BaLaBiNiO6 (P1), absolute temperature 300 K | r2SCAN+U | phononic part of the thermal conductivity for heat flow along the crystallographic a axis: 2.9 W/mK | lattice thermal conductivity along [010]: 2.8 W/mK | lattice thermal conductivity along [001]: 3.1 W/mK
BaFe4O7 (P63/m), neutral vacancy on the Ba sublattice (VBa), Ba-rich growth conditions | r2SCAN+U | formation energy E_f: 8.32 eV
NH4V(HPO3)2 (Cmc21) | r2SCAN+U+rVV10 | band gap pressure coefficient: -7.1 meV/GPa | theoretical slope of E_g versus the natural logarithm of volume: 0.30 eV | theoretical logarithmic volume derivative of the minimum direct bandgap: 0.32 eV | logarithmic derivative of the magnetic moment with respect to volume: 0.06 | inverse volume compressibility: 42.6 GPa
SrGe2 (Pnma), (100)-oriented surface, Sr termination above Ge, from the bulk band edges | r2SCAN meta-GGA | surface ionization potential: 3.45 eV
BaMgRhAl2 (P4/mmm) | r2SCAN meta-GGA | resistivity × MFP, worst axis: 40.8 ×10⁻¹⁶ Ω m² | spin polarisation of the current: 31 %
Hf3Rh2Cu (P4/mmm) | r2SCAN meta-GGA | DOS at E_F with SOC: 0.73 per eV per atom | binding energy per atom relative to free atoms (SOC included): 6.05 eV per atom
Nb6AgPd3 (Amm2) | r2SCAN meta-GGA | unit-cell parameter a: 4.683 Å | lattice constant b: 4.686 Å | unit-cell edge length c: 15.49 Å | density ρ: 9.619 g cm⁻³ | mean NN distance: 2.769 Å
Cs2YbBrCl3 (I4mm) | r2SCAN+rVV10 | mean atomic volume: 35.6 Å^3/atom